First-principles data

With r²SCAN, harmonic, we obtain for orthorhombic La3Ni (Pnma) an upper bound over lower bound of the lowest forbidden phonon frequency range (DFT-r2SCAN, 1 if there is none) of 1.05, a r2SCAN ZPE of 13.7 meV atom⁻¹ and a r²SCAN-calculated S_vib at 298 K of 212.0 J/(mol K).
Calculations on MgZn4O5 (C2/m) (element: O) with r²SCAN, harmonic yield an upper bound over lower bound of the lowest forbidden phonon frequency range (DFT-r2SCAN, 1 if there is none) of 1, a r2SCAN ZPE of 54.9 meV atom⁻¹, a r²SCAN-calculated S_vib at 298 K of 214 J/(mol K), a mean vibration frequency of oxygen atoms with the r²SCAN meta-GGA of 383 1/cm, a r²SCAN average force constant of oxygen of 149 N/m and an RMS displacement of O along one axis at 0 K (r2SCAN) of 0.0555 Å.
With r²SCAN+rVV10, harmonic, we obtain for orthorhombic ScTe3 (Cmcm) an upper bound over lower bound of the lowest forbidden phonon frequency range (DFT-r2SCAN, 1 if there is none) of 1, a r2SCAN ZPE of 20.2 meV atom⁻¹ and a r²SCAN-calculated S_vib at 298 K of 174.4 J/(mol K).
With r²SCAN+rVV10, harmonic, we obtain for orthorhombic BeTe (Pnma) an upper bound over lower bound of the lowest forbidden phonon frequency range (DFT-r2SCAN, 1 if there is none) of 2.06, a r2SCAN ZPE of 50.6 meV atom⁻¹ and a r²SCAN-calculated S_vib at 298 K of 55.0 J/(mol K).